HSE06 hybrid DFT run on amorphous Al₄₂.₈₆N₁₄.₂₉O₄₂.₈₆ (at.%), O self-interstitial (Oᵢ) (remark: this method failed its lab check in oxides; a learned potential made the glass) finished: standard deviation of the (+1/0) charge transition level above the VBM across sites = 0.60 eV, standard deviation of the (0/-1) charge transition level above the VBM across sites = 0.67 eV, standard deviation of the (+1/-1) charge transition level above the VBM across sites = 0.43 eV, standard deviation of the (0/-2) charge transition level above the VBM across sites = 0.40 eV
HSE06 hybrid DFT run on amorphous Si3N4, Fe on Si's site (remark: this method failed its lab check in oxides; a learned potential made the glass) finished: standard deviation of the (-1/-2) charge transition level above the VBM across sites = 0.36 eV
HSE06 hybrid DFT run on amorphous Si2N2O, La on Si's site (remark: this method failed its lab check in oxides; a learned potential made the glass) finished: standard deviation of the (0/-1) charge transition level above the VBM across sites = 0.47 eV
HSE06 hybrid DFT run on amorphous Y2O3, S on O's site (remark: this method failed its lab check; a learned potential made the glass; the carrier often lies away from the defect) finished: standard deviation of the (0/-1) charge transition level above the VBM across sites = 0.14 eV
HSE06 hybrid DFT run on amorphous ZrSiO4, interstitial Li (remark: this method failed its lab check; a learned potential made the glass; the carrier often lies away from the defect) finished: standard deviation of the (+1/0) charge transition level above the VBM across sites = 0.15 eV
HSE06 hybrid DFT run on amorphous Si₃₆.₃₆N₁₈.₁₈O₄₅.₄₅ (at.%), O vacancy (VO) (remark: this method failed its lab check in oxides; a learned potential made the glass; HSE06 spreads holes too much in silica) finished: standard deviation of the (+2/+1) charge transition level above the VBM across sites = 0.46 eV, standard deviation of the (+1/0) charge transition level above the VBM across sites = 0.48 eV, standard deviation of the (0/-1) charge transition level above the VBM across sites = 0.79 eV, standard deviation of the (+2/0) charge transition level above the VBM across sites = 0.27 eV, standard deviation of the (0/-2) charge transition level above the VBM across sites = 0.65 eV
HSE06 hybrid DFT run on amorphous La₁₈.₁₈Si₁₈.₁₈O₆₃.₆₄ (at.%), C at an interstitial site (Cᵢ) (remark: this method failed its lab check; a learned potential made the glass) finished: standard deviation of the (-3/-4) charge transition level above the VBM across sites = 0.32 eV, standard deviation of the (+4/+2) charge transition level above the VBM across sites = 0.95 eV, standard deviation of the (+2/0) charge transition level above the VBM across sites = 0.52 eV, standard deviation of the (+1/-1) charge transition level above the VBM across sites = 0.41 eV, standard deviation of the (0/-2) charge transition level above the VBM across sites = 0.59 eV, standard deviation of the (-1/-3) charge transition level above the VBM across sites = 0.53 eV
HSE06 hybrid DFT run on amorphous Sr₂₀Ti₂₀O₆₀ (at.%), Cu at an interstitial site (Cuᵢ) (remark: this method failed its lab check; a learned potential made the glass) finished: standard deviation of the (+3/+2) charge transition level above the VBM across sites = 0.28 eV, standard deviation of the (+2/+1) charge transition level above the VBM across sites = 0.40 eV
HSE06 hybrid DFT run on amorphous Si₃₃.₃₃O₆₆.₆₇ (at.%), Se atom occupying an O site (SeO) (remark: this method failed its lab check; a learned potential made the glass; HSE06 spreads holes too much in silica) finished: standard deviation of the (+2/+1) charge transition level above the VBM across sites = 0.46 eV, standard deviation of the (+1/0) charge transition level above the VBM across sites = 0.15 eV
HSE06 hybrid DFT run on amorphous Ge₂₀As₃₀Se₅₀ (at.%), holes trapped by the film itself (remark: this method missed its lab check; a learned potential made the glass) finished: standard deviation of the (+2/+1) charge transition level above the VBM across sites = 0.17 eV, standard deviation of the (+1/0) charge transition level above the VBM across sites = 0.11 eV, standard deviation of the (+2/0) charge transition level above the VBM across sites = 0.06 eV
HSE06 hybrid DFT run on amorphous HfO2, interstitial Li (remark: this method failed its lab check; a learned potential made the glass; the carrier often lies away from the defect) finished: standard deviation of the (+1/0) charge transition level above the VBM across sites = 0.15 eV
HSE06 hybrid DFT run on amorphous Al₄₀O₆₀ (at.%), Ti at an interstitial site (Tiᵢ) (remark: this method failed its lab check; a learned potential made the glass) finished: standard deviation of the (+3/+2) charge transition level above the VBM across sites = 0.43 eV, standard deviation of the (+2/+1) charge transition level above the VBM across sites = 0.31 eV, standard deviation of the (+1/0) charge transition level above the VBM across sites = 0.49 eV